DFT results

We ran optPBE-vdW on Ti2Ta2Cr (space group P-1) and found that its V/N is 16.4 Å³/atom.
We ran r²SCAN+U on Mn3(P2O7)2 (space group P-1) and found that its distance to the convex hull is 54 meV atom⁻¹ and its density is 3.16 g/cm^3.
We ran r²SCAN with HSE06 band edges on the O self-interstitial in Ba₄Nb₂O₁₂Te (space group R3m, No. 160) (in the growth environment that most promotes this defect) (remark: further charges may be stable) and found that its formation energy (EF = Eg/2) is 2.50 eV.
We ran r²SCAN+U on AlO₄V (space group Cmcm, No. 63) and found that its G-modulus is 76 GPa and its E is 188 GPa.
We ran DFT-r2SCAN on BaLa2In2O7 (space group P42/mnm) and found that its mean on-site force constant Φii of Ba is 84 N/m, its mean on-site force constant Φii of La is 184 N/m, its mean on-site force constant Φii of In is 292 N/m and its mean on-site force constant Φii of O is 137 N/m.
When TaW₇ (space group P4/mmm, No. 123) is calculated with DFT-PBEsol, the V/N is 15.9 Å³/atom.
We ran r²SCAN+U on betaI-CoLi₂O₄Si and found that its magnetic moment is 0.00 μB per atom.
When (NH₄)₂SrFe(CN)₆·2H₂O (space group C2/c, No. 15) is calculated with r²SCAN+rVV10, the K/μ is 3.15, the vl is 5.27 km s⁻¹, the transverse sound velocity is 2.49 km s⁻¹, the mean sound velocity vm is 2.80 km s⁻¹, the Debye temperature (ΘD) is 377 K and the κL,min is 1.2 W/m·K.